[r2SCAN meta-GGA] LaCo₃Al₂ (space group P6/mmm) (remark: doubtful): unit-cell volume (6 atoms) = 97.17 Å³
[r2SCAN meta-GGA] Ag₂AuSb (space group I4/mmm): volume of the conventional unit cell (8 atoms) = 155.3 Å³, volume per atom = 19.41 Å³
[MACE-MPA-0 (machine-learned potential)] AlIn₅As₆ (space group Cm): volume of the unit cell (24 atoms) = 684.6 Å³
[PET-OMat-S+D3(BJ) (machine-learned potential)] InTaCl₈ (space group P2): unit-cell volume (Z = 1) = 278.8 Å³
[MACE-MPA-0 (machine-learned potential)] CaSn₂Te₃ (space group P3̄m1): unit cell volume = 199.5 Å³, number of formula units Z = 1, volume per atom = 33.26 Å³
[r2SCAN meta-GGA] CuSi₆₄ (space group R3̄m): cell volume (hexagonal axes) = 3892 Å³, number of atoms in the cell = 195
[r2SCAN meta-GGA] Mn₈V₃FeAl₄ (space group Pm3̄m) (remark: doubtful): unit-cell volume (16 atoms) = 217.3 Å³
[DFT (PBEsol)] Ta₆As₅P (space group P6̄2m): unit-cell volume (12 atoms) = 201.0 Å³, volume per atom = 16.75 Å³
[r2SCAN meta-GGA] Ge₂C (space group P4₂/ncm): unit cell volume (Z = 4) = 190.2 Å³
[MACE-MPA-0 (machine-learned potential)] MnNiTi2O6 (space group R3) (remark: not the ground state): unit-cell volume (hexagonal axes) = 329.3 Å³, number of atoms in the cell = 30, volume per atom = 10.98 Å³
[HSE06 hybrid DFT] In4AlN5 (space group I-4m2): volume of the unit cell = 286.2 Å³, number of atoms in the cell = 20, volume per atom = 14.31 Å³
[r2SCAN+rVV10] Zr₂TiTe₆ (space group C2/m): volume of the conventional unit cell = 535.7 Å³, number of formula units Z = 2, volume per atom = 29.76 Å³
[DFT (PBE)] Pt₂Si₃ (space group P6₃/mmc): cell volume (Z = 2) = 162.6 Å³
[vdW-DF2] LaB₃O₆ (lanthanum metaborate) (space group C2): unit cell volume = 228.8 Å³, number of formula units Z = 2
[PET-OMAD-S (machine-learned potential)] ZrPdZnIn (space group Imm2): volume of the unit cell = 139.2 Å³, number of atoms in the cell = 8
[DFT (PBEsol)] Zr₂Ir₃Cd₂ (space group R3̄m): cell volume (hexagonal axes, 21 atoms) = 387.7 Å³
[r2SCAN meta-GGA] hexagonal MnFeGe: unit cell volume = 78.96 Å³, number of atoms in the cell = 6
[HSE06+D3] Au₄As₄Se₃S (space group P1): unit-cell volume = 276.4 Å³, number of formula units Z = 1
[r2SCAN+rVV10] TlInS₂ (thallium indium disulfide) (space group C2/c): conventional cell volume = 1727 Å³, number of atoms in the cell = 64
[vdW-DF-C09] SrSnTi₂O₆ (space group P4/mmm): unit-cell volume = 119.3 Å³, number of atoms in the cell = 10
[r2SCAN meta-GGA] stannite Ag₂CdSnSe₄: conventional cell volume = 448.7 Å³, number of formula units Z = 2
[DFT (PBEsol)] TiReAs2 (space group Pmc21): unit cell volume = 126.6 Å³, number of formula units Z = 2, volume per atom = 15.83 Å³
[r2SCAN meta-GGA] K₂Rh₃S₆ (space group P3̄1m): unit cell volume = 238.9 Å³, number of formula units Z = 1, volume per atom = 21.72 Å³
[r2SCAN+rVV10] CuAlBPN₄ (space group I4̄): cell volume = 136.6 Å³, number of formula units Z = 2